Simulation summary

When cubic CrMnFe2 (space group F-43m, cubic) is calculated with r2SCAN, the total magnetic moment is 4.97 μB per formula unit.

We ran HSE12s on HfZrV2Se8 (space group C2/m) (remark: another spin order may be lower) and found that its total magnetic moment is 2.82 μB per formula unit.

When tetragonal Al2Te5 (space group I4/m, tetragonal) is calculated with r2SCAN+rVV10, the total magnetic moment is 0.00 μB per formula unit.

We ran r2SCAN on tetragonal Nb5Tc4Ir (space group P4/mmm, tetragonal) and found that its total magnetic moment is 0.00 μB per formula unit.